Computed values

- tetragonal ordered CaIn₂.₅Ga₀.₅ (I4/mmm, tetragonal): DFT-r2SCAN resistivity times mean free path along worst axis 11.0 ×10⁻¹⁶ Ω m²
- MoCoP (P-62m): DFT-r2SCAN resistivity times mean free path along worst axis 26.4 ×10⁻¹⁶ Ω m², spin polarisation of current 1 %